Task: estimate the r²SCAN result for Mn2TiO6 (C2/m).
Answer: net magnetization 0.00 μ_B/atom

Q: What does sX-LDA give for Bi2Sb2S3Te3 (Pm)?
A: The computed band gap is 0.38 eV.

Task: estimate the r²SCAN result for HfZr5In6 (Immm).
Answer: ε_1 at 633 nm 3.2 and imaginary part of the dielectric constant at a wavelength of 633 nm 17

Q: What does r²SCAN give for tau4-FeAl3Si2 (Pbcn)?
A: The 44 component of the elastic stiffness tensor in Voigt notation is 77.1 GPa, the 55 component of the elastic stiffness tensor in Voigt notation is 77.2 GPa and the 66 component of the elastic stiffness tensor in Voigt notation is 85.9 GPa.

Task: estimate the r²SCAN result for a (1 1 0)-oriented surface of PtNiCu3 (Imm2) (4.2 Å film).
Answer: DOS within ~0.2 eV of E_F 0.864 states/eV per atom

Q: What does HSE06 give for HfTiVTa2C5 (Pm) (+1.6% biaxial strain in the (001) plane)?
A: The volume per atom is 10.9 A^3/atom.

Q: What does HSE06 give for NaW6CCl18 (P1)?
A: The max. abs. magnetic moment per W atom (within atomic spheres) is 0.88 μB.

Q: What does r²SCAN give for LaZr8 (I4/mmm)?
A: The width of the hyperbolic region is 0.00 eV and the average interband ε₂ between 800 and 2500 nm is 47.

Task: estimate the r2SCAN + spin-orbit coupling result for Rb2TlMgF5 (Immm).
Answer: hole-band spin splitting 0.00 meV, coefficient α of the SOC-induced valence-band spin splitting 0.00 eV Å, magnitude of the conduction-band spin splitting 0.00 meV and k-linear conduction-band spin-splitting coefficient 0.00 eV Å

Task: estimate the r2SCAN+U result for CeIn2GaBr6 (P2_1/c).
Answer: first-neighbor distance r(Ce–Br) 2.92 Å, first-neighbor distance r(Ga–Br) 3.11 Å and first-neighbor distance r(In–Br) 3.18 Å

Q: What does r²SCAN give for MgZnGeS4 (I-4)?
A: The ε_s is 7.9.

Task: estimate the r2SCAN with HSE06 band edges result for the Si (001)/Pt3Zn interface (remark: this method failed its lab check).
Answer: n-SBH 0.65 eV and p-SBH 0.47 eV